DFT results

Task: estimate the DFT-r2SCAN result for Ga2PdBa8 in C2/m.
Answer: ΔE_hull 43 meV/atom, E_coh 2.64 eV atom⁻¹, total density of states (TDOS) at EF 0.60 per eV per atom, band value of the electronic specific heat coefficient 15.5 mJ/(mol K²) and D_calc 4.76 g/cm3

Task: estimate the DFT-r2SCAN result for Cr2NiRh2 in C2/m.
Answer: ΔE_hull 87 meV/atom, E_coh 4.53 eV atom⁻¹, total density of states (TDOS) at EF 0.66 per eV per atom, band value of the electronic specific heat coefficient 7.75 mJ/(mol K²) and D_calc 9.47 g/cm3

Q: What does DFT-r2SCAN give for Al2PdIrTi2 in P-6m2?
A: The ΔE_hull is 82 meV/atom, the E_coh is 5.43 eV atom⁻¹, the total density of states (TDOS) at EF is 0.77 per eV per atom, the band value of the electronic specific heat coefficient is 10.98 mJ/(mol K²), the D_calc is 8.25 g/cm3 and the formation energy per atom including spin-orbit coupling is -0.795 eV atom⁻¹.

Task: estimate the DFT-r2SCAN result for SnAu3Ag4 in Immm.
Answer: ΔE_hull 77 meV/atom, E_coh 3.13 eV atom⁻¹, total density of states (TDOS) at EF 0.30 per eV per atom, band value of the electronic specific heat coefficient 5.68 mJ/(mol K²), D_calc 12.98 g/cm3 and formation energy per atom including spin-orbit coupling 0.000 eV atom⁻¹

Task: estimate the DFT-r2SCAN result for Al3FeHf3Ge2 in P-62m.
Answer: ΔE_hull 38 meV/atom, E_coh 5.22 eV atom⁻¹, total density of states (TDOS) at EF 0.53 per eV per atom, band value of the electronic specific heat coefficient 11.16 mJ/(mol K²), D_calc 9.13 g/cm3 and formation energy per atom including spin-orbit coupling -0.527 eV atom⁻¹

Task: estimate the DFT-r2SCAN result for AlZn3Y2 in Imm2.
Answer: ΔE_hull 77 meV/atom, E_coh 3.12 eV atom⁻¹, total density of states (TDOS) at EF 0.71 per eV per atom, band value of the electronic specific heat coefficient 10.08 mJ/(mol K²) and D_calc 5.29 g/cm3

Q: What does DFT-r2SCAN give for GaZn2Ag2 in P4/mbm?
A: The ΔE_hull is 119 meV/atom, the E_coh is 2.23 eV atom⁻¹, the total density of states (TDOS) at EF is 0.25 per eV per atom, the band value of the electronic specific heat coefficient is 2.90 mJ/(mol K²) and the D_calc is 8.11 g/cm3.

Q: What does r2SCAN+rVV10 give for La3SbP in Pnma?
A: The ΔE_hull is 32 meV/atom, the E_coh is 5.17 eV atom⁻¹, the total density of states (TDOS) at EF is 0.51 per eV per atom, the band value of the electronic specific heat coefficient is 6.05 mJ/(mol K²), the D_calc is 6.18 g/cm3 and the formation energy per atom including spin-orbit coupling is -1.364 eV atom⁻¹.

Q: What does DFT-r2SCAN give for Ga4Zn5Ag2 in C2/m?
A: The ΔE_hull is 117 meV/atom, the E_coh is 2.13 eV atom⁻¹, the total density of states (TDOS) at EF is 0.30 per eV per atom, the band value of the electronic specific heat coefficient is 7.9 mJ/(mol K²) and the D_calc is 7.33 g/cm3.

Q: What does DFT-r2SCAN give for Cu5IrY6 in Cmmm?
A: The ΔE_hull is 21 meV/atom, the E_coh is 4.63 eV atom⁻¹, the total density of states (TDOS) at EF is 0.64 per eV per atom, the band value of the electronic specific heat coefficient is 18.1 mJ/(mol K²), the D_calc is 7.00 g/cm3 and the formation energy per atom including spin-orbit coupling is -0.349 eV atom⁻¹.

Task: estimate the DFT-r2SCAN result for Au5Ag in Cmmm.
Answer: ΔE_hull 2 meV/atom, E_coh 3.37 eV atom⁻¹, total density of states (TDOS) at EF 0.26 per eV per atom, band value of the electronic specific heat coefficient 3.60 mJ/(mol K²), D_calc 17.31 g/cm3 and formation energy per atom including spin-orbit coupling -0.037 eV atom⁻¹

Q: What does DFT-r2SCAN give for CaIrGaSn in Cmc21?
A: The ΔE_hull is 13 meV/atom, the E_coh is 4.48 eV atom⁻¹, the total density of states (TDOS) at EF is 0.41 per eV per atom, the band value of the electronic specific heat coefficient is 3.88 mJ/(mol K²), the D_calc is 8.46 g/cm3 and the formation energy per atom including spin-orbit coupling is -0.639 eV atom⁻¹.

Q: What does DFT-r2SCAN give for Al2PdIrCo2Mn2 in P-4m2?
A: The ΔE_hull is 27 meV/atom, the E_coh is 4.85 eV atom⁻¹, the total density of states (TDOS) at EF is 0.29 per eV per atom, the band value of the electronic specific heat coefficient is 5.36 mJ/(mol K²), the D_calc is 9.32 g/cm3 and the formation energy per atom including spin-orbit coupling is -0.562 eV atom⁻¹.

Task: estimate the DFT-r2SCAN result for CuPt3Rh2 in P4/mmm.
Answer: ΔE_hull 28 meV/atom, E_coh 5.37 eV atom⁻¹, total density of states (TDOS) at EF 1.12 per eV per atom, band value of the electronic specific heat coefficient 15.90 mJ/(mol K²), D_calc 16.65 g/cm3 and formation energy per atom including spin-orbit coupling -0.069 eV atom⁻¹

Task: estimate the DFT-r2SCAN result for SnAu6Sb in I4/mmm.
Answer: ΔE_hull 75 meV/atom, E_coh 3.26 eV atom⁻¹, total density of states (TDOS) at EF 0.19 per eV per atom, band value of the electronic specific heat coefficient 3.60 mJ/(mol K²), D_calc 15.13 g/cm3 and formation energy per atom including spin-orbit coupling 0.037 eV atom⁻¹

Q: What does DFT-r2SCAN give for Cu6TlO8Cl in Fm-3m?
A: The ΔE_hull is 0.0 meV/atom, the E_coh is 3.88 eV atom⁻¹, the total density of states (TDOS) at EF is 0.15 per eV per atom, the band value of the electronic specific heat coefficient is 5.6 mJ/(mol K²), the D_calc is 6.45 g/cm3 and the formation energy per atom including spin-orbit coupling is -0.787 eV atom⁻¹.

Q: What does DFT-r2SCAN give for AlVZr in P4mm?
A: The ΔE_hull is 115 meV/atom, the E_coh is 4.93 eV atom⁻¹, the total density of states (TDOS) at EF is 0.60 per eV per atom, the band value of the electronic specific heat coefficient is 4.20 mJ/(mol K²) and the D_calc is 5.39 g/cm3.

Q: What does DFT-r2SCAN give for Ni5Zr in Cmmm?
A: The ΔE_hull is 93 meV/atom, the E_coh is 5.03 eV atom⁻¹, the total density of states (TDOS) at EF is 0.99 per eV per atom, the band value of the electronic specific heat coefficient is 13.98 mJ/(mol K²) and the D_calc is 8.82 g/cm3.
Experimentally, Ni5Zr (AuBe5 type, F-43m) has a Sommerfeld coefficient of 34.5 mJ/(mol K²).

Q: What does DFT-r2SCAN give for PmNd2CeN4 in P2/m?
A: The ΔE_hull is 4 meV/atom, the total density of states (TDOS) at EF is 0.53 per eV per atom, the band value of the electronic specific heat coefficient is 10.00 mJ/(mol K²), the D_calc is 7.82 g/cm3 and the total magnetisation with the Nd and Pm 4f moments omitted is 0.47 μB per formula unit.

Task: estimate the DFT-r2SCAN result for La6Cu8P8O3 in C222.
Answer: ΔE_hull 22 meV/atom, E_coh 5.05 eV atom⁻¹, total density of states (TDOS) at EF 0.14 per eV per atom, band value of the electronic specific heat coefficient 8.0 mJ/(mol K²) and D_calc 6.34 g/cm3

Task: estimate the DFT-r2SCAN result for GaIn2Ba5 in Pbam.
Answer: ΔE_hull 69 meV/atom, E_coh 2.61 eV atom⁻¹, total density of states (TDOS) at EF 0.73 per eV per atom, band value of the electronic specific heat coefficient 13.84 mJ/(mol K²) and D_calc 4.89 g/cm3

Q: What does DFT-r2SCAN give for Zn6Rh in Cmmm?
A: The ΔE_hull is 40 meV/atom, the E_coh is 2.26 eV atom⁻¹, the total density of states (TDOS) at EF is 0.34 per eV per atom, the band value of the electronic specific heat coefficient is 5.53 mJ/(mol K²) and the D_calc is 7.97 g/cm3.

Task: estimate the DFT-r2SCAN result for InZnLa2 in Pmm2.
Answer: ΔE_hull 39 meV/atom, E_coh 3.40 eV atom⁻¹, total density of states (TDOS) at EF 0.81 per eV per atom, band value of the electronic specific heat coefficient 7.60 mJ/(mol K²) and D_calc 6.75 g/cm3

Q: What does DFT-r2SCAN give for Ir3Sr2Ge5 in Ibam?
A: The ΔE_hull is 40 meV/atom, the E_coh is 5.04 eV atom⁻¹, the total density of states (TDOS) at EF is 0.37 per eV per atom, the band value of the electronic specific heat coefficient is 8.8 mJ/(mol K²), the D_calc is 9.76 g/cm3 and the formation energy per atom including spin-orbit coupling is -0.598 eV atom⁻¹.

Q: What does DFT-r2SCAN give for Ga4Co4Y3 in I-43m?
A: The ΔE_hull is 78 meV/atom, the E_coh is 4.29 eV atom⁻¹, the total density of states (TDOS) at EF is 0.66 per eV per atom, the band value of the electronic specific heat coefficient is 17.3 mJ/(mol K²) and the D_calc is 6.74 g/cm3.

Q: What does DFT-r2SCAN give for Ru6NiV5 in Immm?
A: The ΔE_hull is 30 meV/atom, the E_coh is 5.75 eV atom⁻¹, the total density of states (TDOS) at EF is 0.81 per eV per atom, the band value of the electronic specific heat coefficient is 22.8 mJ/(mol K²) and the D_calc is 9.67 g/cm3.

Q: What does DFT-r2SCAN give for Ga2RhMg8 in C2/m?
A: The ΔE_hull is 38 meV/atom, the E_coh is 2.46 eV atom⁻¹, the total density of states (TDOS) at EF is 0.30 per eV per atom, the band value of the electronic specific heat coefficient is 7.7 mJ/(mol K²) and the D_calc is 3.40 g/cm3.

Q: What does DFT-r2SCAN give for AlGaPd2Sr in P4/nmm?
A: The ΔE_hull is 36 meV/atom, the E_coh is 4.05 eV atom⁻¹, the total density of states (TDOS) at EF is 0.57 per eV per atom, the band value of the electronic specific heat coefficient is 6.65 mJ/(mol K²) and the D_calc is 6.61 g/cm3.

Task: estimate the DFT-r2SCAN result for Ni4SrB in P6/mmm.
Answer: ΔE_hull 33 meV/atom, E_coh 4.60 eV atom⁻¹, total density of states (TDOS) at EF 0.50 per eV per atom, band value of the electronic specific heat coefficient 7.02 mJ/(mol K²) and D_calc 7.15 g/cm3

Task: estimate the DFT-r2SCAN result for FeTi2B2 in P4/mbm.
Answer: ΔE_hull 16 meV/atom, E_coh 6.03 eV atom⁻¹, total density of states (TDOS) at EF 0.38 per eV per atom, band value of the electronic specific heat coefficient 4.45 mJ/(mol K²) and D_calc 5.61 g/cm3

Task: estimate the DFT-r2SCAN result for Ir2MoTi3 in Cmmm.
Answer: ΔE_hull 0.0 meV/atom, E_coh 6.47 eV atom⁻¹, total density of states (TDOS) at EF 0.37 per eV per atom, band value of the electronic specific heat coefficient 5.16 mJ/(mol K²), D_calc 11.54 g/cm3 and formation energy per atom including spin-orbit coupling -0.808 eV atom⁻¹

Task: estimate the DFT-r2SCAN result for Ti2Ta2NbC5 in R3m.
Answer: ΔE_hull 40 meV/atom, E_coh 7.79 eV atom⁻¹, total density of states (TDOS) at EF 0.29 per eV per atom, band value of the electronic specific heat coefficient 6.8 mJ/(mol K²), D_calc 9.41 g/cm3 and formation energy per atom including spin-orbit coupling -0.810 eV atom⁻¹